Crystal; Space group; System; Method; Remark; Sommerfeld coefficient γ [mJ/(mol K²)]
LuCrO4; C2/c; on the lattice of LuMoO4; PBEsol+DMFT; -; 26.352
BaCoNiP2; I-4m2; (100) surface, 5.7 Å film; PBEsol+DMFT; -; 4.600
SnCo7; Fm-3m, No. 225; +2.4% [110] uniaxial strain; PBEsol+DMFT; -; 86.24
InPd5P; P4/mmm, No. 123; using the Ni5InP cell parameters; PBEsol+DMFT; -; 1.932
Nb2SiSb3; P-4m2, No. 115; -; PBEsol+DMFT; -; 4.908
SnAlNi; I4mm, No. 107; -; PBEsol+DMFT; -; 4.050
CuNi3; C2/m, No. 12; -; PBEsol+DMFT; -; 56.56
AuCuPb2O4; P4/mmm, No. 123; -; PBEsol+DMFT; doubtful: the run may have ended in a false, metastable or unconverged electronic or spin state; 10.736
AuRu2Y3; P4/mmm, No. 123; +1.5% [100] uniaxial strain; PBEsol+DMFT; -; 9.666
FeIr2Zr; P4/mmm, No. 123; -; PBEsol+DMFT; -; 35.972
Ru3Hf5; P4/mmm, No. 123; -; PBEsol+DMFT; -; 13.152
V2CO; P63/mmc, No. 194; shear strain of +2.4% between the [0001] and [1-100] directions; PBEsol+DMFT; -; 6.092